optB86b-vdW run on rhombohedral yttrium indium selenide YInSe3 in R3m finished: exfoliation energy = 27.4 meV/Å²
r²SCAN+U+rVV10 run on monoclinic Mn3O8Te2 in C2/c finished: exfoliation energy = 33.4 meV/Å², exfoliation energy without the dispersion term = 15.7 meV/Å²
r²SCAN+rVV10 run on Li2UI6 in P-31c finished: exfoliation energy = 11.9 meV/Å², exfoliation energy = 62 meV/atom, layer ionisation energy = 6.12 eV
r²SCAN+D4 run on rhombohedral tantalum molybdenum oxide Ta2Mo2O11 in R-3m finished: exfoliation energy = 28.5 meV/Å²
r²SCAN+rVV10 run on orthorhombic cesium mercury fluoride CsHg2F7 in Cmmm finished: exfoliation energy = 42.0 meV/Å², exfoliation energy = 117 meV/atom, exfoliation energy without relaxing the layer = 54.6 meV/Å², layer states at Fermi level = 0.23 per eV per atom, layer work function = 7.44 eV
r²SCAN+rVV10 run on orthorhombic AlClPo in Pnnm finished: exfoliation energy = 14.5 meV/Å², exfoliation energy = 61 meV/atom, layer ionisation energy = 6.32 eV
r²SCAN+U+rVV10 run on triclinic lithium nickel chloride LiNiCl4 in P-1 finished: exfoliation energy = 14.4 meV/Å², exfoliation energy = 51 meV/atom, layer ionisation energy = 7.92 eV, layer electron affinity = 7.39 eV